revPBE0 predicts that GaYH6 (Fm-3m) has a unit-cell volume of 461.8 Å³ and a number of atoms in the cell of 32.
PET-OMAD-S (machine-learned potential) predicts that CdSrNa2Sb2 (P-4m2) has a unit cell volume (Z = 1) of 188.4 Å³.
r2SCAN predicts that Ir7Ru (Fm-3m) has a volume of the conventional unit cell of 451.8 Å³, a number of atoms in the cell of 32 and a volume per atom of 14.12 Å³.
PET-MAD-S 1.6+D3(BJ) (machine-learned potential) gives CdZnSb3I (Cc) a volume of the unit cell of 737.7 Å³, a number of formula units Z of 4 and a volume per atom of 30.74 Å³.